Compound  Space group  Method  Result
monoclinic FeNi4Al  C2/m  PBEsol  unit cell volume 130.8 Å³; number of formula units Z 2
monoclinic Zr3C  C2/m  r²SCAN  unit cell volume (8 atoms) 154.5 Å³
Rb2NaRhF6  Fm-3m  r²SCAN  unit cell volume 607.6 Å³; number of atoms in the cell 40
orthorhombic Sn3SiGe  Imma  SOGGA  unit cell volume 572.7 Å³; number of formula units Z 4; volume per atom 28.63 Å³
cubic copper chromite  -  PBEsol  unit cell volume (Z = 8) 561.6 Å³; volume per atom 10.03 Å³
hydroxyl topaz (Al2SiO4(OH)2)  Pnma  PBE  unit cell volume 369.2 Å³; number of formula units Z 4
orthorhombic Mn5SiC2  Cmcm  r²SCAN  unit cell volume (32 atoms) 345.6 Å³
rhombohedral PbZnSeTe  R3m  PBEsol  unit cell volume (hexagonal axes) 304.5 Å³; number of formula units Z 3; volume per atom 25.38 Å³
rhombohedral BiGaN2  R-3m  PET-MAD-S 1.6 (machine-learned potential)  unit cell volume (hexagonal axes) 153.3 Å³; number of formula units Z 3
rhombohedral ZnInGa3ON4  R3m  r2SCAN+rVV10  unit cell volume (hexagonal axes) 366.6 Å³; number of atoms in the cell 30
cubic TiVMoPt  F-43m  PBEsol  unit cell volume 231.2 Å³; number of formula units Z 4
SrMg2P2O8  P-3  r²SCAN  unit cell volume (13 atoms) 186.1 Å³
bixbyite titanium(III) oxide  Ia-3  r2SCANh  unit cell volume 869.6 Å³; number of atoms in the cell 80
Sc3InSe6  Pna21  r2SCAN+rVV10  unit cell volume (Z = 4) 984.0 Å³
rhombohedral Al7Sb5As2  R3m  PBEsol  unit cell volume (hexagonal axes) 1153 Å³; number of formula units Z 3; volume per atom 27.45 Å³
cubic Si3As2H6  I213  r²SCAN  unit cell volume (44 atoms) 1080 Å³; volume per atom 24.54 Å³
tetragonal ScPt5As  P4/mmm  PET-OMat-S (machine-learned potential)  unit cell volume 115.9 Å³; number of atoms in the cell 7
trigonal PbSn2Se3  P-3m1  LDA  unit cell volume (6 atoms) 156.8 Å³; volume per atom 26.14 Å³
rhombohedral Zn7S2Se3Te2  R3m  HSE12s  unit cell volume (hexagonal axes, 42 atoms) 1002 Å³
tetragonal Y2Ti2O3S3  P-4m2  PBEsol  unit cell volume (10 atoms) 165.8 Å³; volume per atom 16.58 Å³
monoclinic ZrO2 (zirconia)  C2/m  PET-OMat-S (machine-learned potential)  unit cell volume 362.5 Å³; number of formula units Z 8
rhombohedral SrAg4CTe  R3m  AM05  unit cell volume (hexagonal axes, 21 atoms) 430.5 Å³; volume per atom 20.50 Å³
trigonal RbLiPbCl6  P312  r²SCAN  unit cell volume 278.0 Å³; number of formula units Z 1; volume per atom 30.89 Å³
orthorhombic ScTi2VC4  Cmmm  r²SCAN  unit cell volume 164.6 Å³; number of formula units Z 2